MS2 gives Ag3PS4 (space group P-43m, No. 215) a unit-cell volume (Z = 1) of 174.6 Å³.
r²SCAN predicts that pyrochlore Lu2Ge2O7 (space group Fd-3m, No. 227) has a unit-cell volume of 945.1 Å³ and a number of atoms in the cell of 88.
revPBE+D3 predicts that YbCl2 (space group Pbca, No. 61) has a unit-cell volume (24 atoms) of 587.8 Å³.
r²SCAN gives alpha-NaMnO2 a unit-cell volume of 85.84 Å³ and a number of atoms in the cell of 8.
r²SCAN predicts that Pd2AuAl (space group P4/mmm, No. 123) has a unit-cell volume of 60.44 Å³ and a number of atoms in the cell of 4.
r²SCAN+rVV10 gives CsLi2PuBr6 (space group R3, No. 146) a unit-cell volume (hexagonal axes, 30 atoms) of 910.8 Å³.
r²SCAN predicts that TiVRuSi2 (space group Pmc21, No. 26) has a unit-cell volume of 139.3 Å³ and a number of formula units Z of 2.
r²SCAN predicts that Co9ZnGe2 (space group P63/mmc, No. 194) has a unit-cell volume (Z = 2) of 273.6 Å³.
r²SCAN predicts that Pb2Cd2SnS5 (space group R3m, No. 160) has a unit-cell volume (hexagonal axes, Z = 3) of 707.1 Å³.
r²SCAN gives NbTcAl (space group Cmcm, No. 63) a unit-cell volume (24 atoms) of 375.6 Å³.
PET-MAD-S 1.6 (machine-learned potential) gives Ag3Sb (space group Pmmn, No. 59) a unit-cell volume of 154.4 Å³ and a number of formula units Z of 2.
PET-MAD-S 1.6 (machine-learned potential) predicts that zinc-blende BP (space group F-43m, No. 216) has a unit-cell volume of 93.60 Å³ and a number of atoms in the cell of 8.
GGA-PBEsol gives Co3Ru2Si5 (space group C2/m, No. 12) a unit-cell volume (20 atoms) of 229.8 Å³.
GGA-PBE predicts that Sc5Sn3 (space group P63/mcm, No. 193) has a unit-cell volume of 377.3 Å³, a number of atoms in the cell of 16 and a volume per atom of 23.58 Å³.
GGA-PBE predicts that gamma-TiFeH2 (space group Cmmm, No. 65) has a unit-cell volume (Z = 4) of 121.3 Å³.
r²SCAN gives AgGaTe2 (space group P41212, No. 92) a unit-cell volume (16 atoms) of 517.6 Å³ and a volume per atom of 32.35 Å³.